DFT results

With r²SCAN+rVV10 shifted to the HSE06 gap, we obtain for Rb3Bi2NpTe6 [No. 12] a calculated blueshift of the absorption onset from the bandgap of 0.36 eV, a direct-transition absorption onset at α = 10 × 10⁴ cm⁻¹ of 2.79 eV, a direct optical absorption coefficient α at λ = 589 nm of 0.00 per μm and a limiting efficiency of a 0.5-micrometre-thick solar cell based on the direct absorption spectrum of 9.6 %.

With r²SCAN+rVV10 shifted to the HSE06 gap, we obtain for Ba2Ca2Sb2S [No. 139] a calculated blueshift of the absorption onset from the bandgap of 0.02 eV, a direct-transition absorption onset at α = 10 × 10⁴ cm⁻¹ of 2.07 eV, a direct optical absorption coefficient α at λ = 589 nm of 10 per μm and a limiting efficiency of a 0.5-micrometre-thick solar cell based on the direct absorption spectrum of 31.4 %.

With r²SCAN+rVV10 shifted to the HSE06 gap, we obtain for K2PbHgBr6 [No. 146] a calculated blueshift of the absorption onset from the bandgap of 0.65 eV, a direct-transition absorption onset at α = 10 × 10⁴ cm⁻¹ of 2.82 eV, a direct optical absorption coefficient α at λ = 589 nm of 0.00 per μm and a limiting efficiency of a 0.5-micrometre-thick solar cell based on the direct absorption spectrum of 5.0 %.

With r²SCAN shifted to the HSE06 gap, we obtain for LiEu2RuO6 [P21/c] a calculated blueshift of the absorption onset from the bandgap of 0.03 eV, a direct-transition absorption onset at α = 10 × 10⁴ cm⁻¹ of 2.59 eV, a direct optical absorption coefficient α at λ = 589 nm of 0.00 per μm and a limiting efficiency of a 0.5-micrometre-thick solar cell based on the direct absorption spectrum of 11.4 %.

Calculations on K3CePu2O9 [No. 8] with r²SCAN shifted to the HSE06 gap yield a calculated blueshift of the absorption onset from the bandgap of 0.01 eV, a direct-transition absorption onset at α = 10 × 10⁴ cm⁻¹ of 2.18 eV, a direct optical absorption coefficient α at λ = 589 nm of 0.00 per μm and a limiting efficiency of a 0.5-micrometre-thick solar cell based on the direct absorption spectrum of 19.2 %.

With r²SCAN shifted to the HSE06 gap, we obtain for Ba4PaIr3O12 [No. 166] a calculated blueshift of the absorption onset from the bandgap of 0.22 eV, a direct-transition absorption onset at α = 10 × 10⁴ cm⁻¹ of 2.14 eV and a limiting efficiency of a 0.5-micrometre-thick solar cell based on the direct absorption spectrum of 20.5 %.

With r²SCAN shifted to the HSE06 gap, we obtain for Cs3EuSb2O6 [No. 164] a calculated blueshift of the absorption onset from the bandgap of 0.16 eV, a direct-transition absorption onset at α = 10 × 10⁴ cm⁻¹ of 2.46 eV, a direct optical absorption coefficient α at λ = 589 nm of 0.00 per μm and a limiting efficiency of a 0.5-micrometre-thick solar cell based on the direct absorption spectrum of 11.8 %.

Calculations on KTlCuBr6 [No. 1] with r²SCAN+rVV10 shifted to the HSE06 gap yield a calculated blueshift of the absorption onset from the bandgap of 0.14 eV, a direct-transition absorption onset at α = 10 × 10⁴ cm⁻¹ of 3.26 eV, a direct optical absorption coefficient α at λ = 589 nm of 0.00 per μm and a limiting efficiency of a 0.5-micrometre-thick solar cell based on the direct absorption spectrum of 13.7 %.

Calculations on Rb2Ca2BiP [No. 99] with r²SCAN+rVV10 shifted to the HSE06 gap yield a calculated blueshift of the absorption onset from the bandgap of 0.10 eV, a direct-transition absorption onset at α = 10 × 10⁴ cm⁻¹ of 2.53 eV, a direct optical absorption coefficient α at λ = 589 nm of 2.1 per μm and a limiting efficiency of a 0.5-micrometre-thick solar cell based on the direct absorption spectrum of 24.3 %.

Calculations on Cs2Ca2BiSb [No. 99] with r²SCAN shifted to the HSE06 gap+SOC yield a calculated blueshift of the absorption onset from the bandgap of 0.21 eV, a direct-transition absorption onset at α = 10 × 10⁴ cm⁻¹ of 2.27 eV, a direct optical absorption coefficient α at λ = 589 nm of 6.3 per μm and a limiting efficiency of a 0.5-micrometre-thick solar cell based on the direct absorption spectrum of 24.1 %.

Calculations on ErPS [No. 62] with r²SCAN shifted to the HSE06 gap (remark: 4f levels left out) yield a calculated blueshift of the absorption onset from the bandgap of 0.01 eV, a direct-transition absorption onset at α = 10 × 10⁴ cm⁻¹ of 2.34 eV, a direct optical absorption coefficient α at λ = 589 nm of 6.6 per μm and a limiting efficiency of a 0.5-micrometre-thick solar cell based on the direct absorption spectrum of 17.9 %.

Calculations on HgZn3Te4 [No. 31] with r²SCAN+rVV10 shifted to the HSE06 gap yield a calculated blueshift of the absorption onset from the bandgap of 0.08 eV, a direct-transition absorption onset at α = 10 × 10⁴ cm⁻¹ of 2.78 eV, a direct optical absorption coefficient α at λ = 589 nm of 3.9 per μm and a limiting efficiency of a 0.5-micrometre-thick solar cell based on the direct absorption spectrum of 26.8 %.